Calculated properties

crystal  space group  system  theory  atomic volume [Å³ per atom]
Cd3Be2STe4  Cm, monoclinic  -  PBEsol  26.8
hexagonal yttrium oxysulphide  P-3m1, trigonal  -  HSE06  16.3
CaPt2Zn5  Immm, orthorhombic  -  r2SCAN  17.6
Li2MgSnSe4  I-4, tetragonal  -  r²SCAN+rVV10  25.4
Sr2Ni4CuSb3  P-4m2  -  r2SCAN  19.5
Sr2ScBiO6  I4/m, tetragonal  -  r2SCAN  13.8
C18H10Te4  P-1, triclinic  at 3 GPa  r²SCAN+D3(BJ)  11.1
W2S5  Amm2, orthorhombic  -  r²SCAN+rVV10  20.0
Hf3AlN  Cmcm  -  r²SCAN+rVV10  16.5
CuPS3  C2/m, monoclinic  -  PBEsol  20.3
Pt12Si5  I4/m, tetragonal  -  r2SCAN  14.8
GdPd2Au3  Imm2, orthorhombic  -  r2SCAN  18.6